At the PBE+D3 level, barium manganese fluoride (BaMnF4) (space group Cmc2_1) shows a unit-cell volume (Z = 4) of 387.6 Å³.